DFT results

[MS-B86bl] PoSe [P4/mmm]: calculated bandgap = 0.00 eV
[r2SCAN+U shifted to the HSE06 gap] Ni₃P₂O₈ [P1̄, no. 2]: n (λ = 589 nm, E at 28° to c) = 1.76, refractive index at 589 nm in a direction 25° from the a axis = 1.80, refractive index at 589 nm nearly normal to the ac plane = 1.81
[HSE06 hybrid DFT] Cd₂MgTe₃ [Cc, no. 9], Mg-site vacancy (remark: further charges may be stable): (0/2+) CTL above the VBM = 0.41 eV, (0/2+) CTL below the CBM = 1.74 eV, (2−/0) CTL above the VBM = 0.78 eV, (2−/0) CTL below the CBM = 1.37 eV
[r2SCAN+rVV10] Bi₂MgRa₂ [Ibam, no. 72]: principal component of the electric field gradient at the bismuth site = -11.1 ×10²¹ V/m², EFG asymmetry parameter η at the Bi site = 0.90, Bi NQCC (absolute value) = 113 MHz, highest NQR transition frequency for Bi = 17.6 MHz
[r2SCAN meta-GGA] PuNpS₃ [Pnma, no. 62]: number of electrons in occupied 6d states per Np atom = 2.0, number of electrons in occupied 5f states per Np atom = 4.1, normalized first moment of the occupied Np 5f projected density of states about E_F = -0.74 eV, number of electrons in occupied 6d states per Pu atom = 2.0, number of electrons in occupied 5f states per Pu atom = 5.3, normalized first moment of the occupied Pu 5f projected density of states about E_F = -1.12 eV
[r2SCAN meta-GGA] NaZn2GaO4 [I-42m]: atomic volume = 12.2 A^3/atom
[HSE06 hybrid DFT] Ca₅B₃O₉F [Cm, no. 8], interstitial H atom: (−/+) CTL above the VBM = 3.57 eV, (−/+) CTL below the CBM = 2.47 eV
[r2SCAN meta-GGA] In₃RuSc₃Ge₂ [P6̄2m, no. 189]: principal component of the electric field gradient at the germanium site = -5.55 ×10²¹ V/m², EFG asymmetry parameter η at the Ge site = 0.00, Ge NQCC (absolute value) = 26.3 MHz, highest NQR transition frequency for Ge = 4.38 MHz
[r2SCAN meta-GGA] ZrUK₂O₆ [Fm3̄m, no. 225]: bulk-to-shear modulus ratio = 1.84, longitudinal sound velocity = 6.80 km/s, transverse elastic wave velocity v_t = 3.82 km/s, average sound velocity = 4.25 km/s, θ_Debye = 516 K, theoretical minimum κ_L = 1.3 W m-1 K-1
[r2SCAN+rVV10 shifted to the HSE06 gap] BiZnSr₂Sb [Cmc2₁, no. 36]: refractive index at 589 nm for light polarized along a = 4.26, index of refraction for b-polarized light (589 nm) = 4.01, n_c(589 nm) = 4.21
[r2SCAN meta-GGA] IrRhLi₄O₆ [C2, no. 5]: maximum local spin magnetic moment μ_spin within a sphere = 0.73 μB
[DFT (PBEsol)] AlIn₂As₂N [Imm2, no. 44] (remark: without LO-TO splitting): ω_max(Γ) = 416 cm⁻¹